{"compound": "Pt2TiS2Se4", "space_group": "P3m1, No. 156", "method": "rVV10", "conventional cell volume (Z = 1) [Å³]": 192.6}
{"compound": "NpAsTe", "space_group": "I4/mmm", "method": "r2SCAN+rVV10", "conventional cell volume (12 atoms) [Å³]": 308.3}
{"compound": "YScAuGa", "space_group": "P-43m", "method": "PET-OMAD-S (machine-learned potential)", "unit cell volume (Z = 4) [Å³]": 327.0, "volume per atom [Å³]": 20.44}
{"compound": "Cu3CS", "space_group": "Amm2, No. 38", "method": "PBE", "cell volume V [Å³]": 124.3, "number of atoms in the cell": 10}
{"compound": "Al4PAs3", "space_group": "Amm2, No. 38", "method": "GFN1-xTB (tight binding)", "unit cell volume [Å³]": 344.6, "number of formula units Z": 2}
{"compound": "SrAgP", "space_group": "P63/mmc", "method": "r2SCAN", "unit-cell volume [Å³]": 139.7, "number of atoms in the cell": 6}
{"compound": "K6AsI3", "space_group": "P-31c, No. 163", "method": "PBE", "unit-cell volume (20 atoms) [Å³]": 1122}
{"compound": "Pd3Ir3GeSi2", "space_group": "P-6", "method": "LAK", "unit cell volume [Å³]": 134.9, "number of formula units Z": 1}